Within DFT (r2SCAN), MgAg4Zn4 (space group I4/mmm) is found to have an unscreened plasma frequency of 8.5 eV, an RMS Fermi speed of 1.33 ×10⁶ m/s, an electronic density of states N(EF) for both spin directions of 0.25 per eV per atom, an electron-phonon coupling strength of 0.38, a transport electron-phonon coupling constant of 0.37 and an energy below which phonons contribute 50% of the transport coupling constant λtr of 10 meV.

Within DFT (r2SCAN), Hf₂Ir₂La (space group I4/mmm) is found to have a plasma energy ħω_p along a of 4.0 eV and a Drude plasma energy ħω_p in the c direction of 3.1 eV.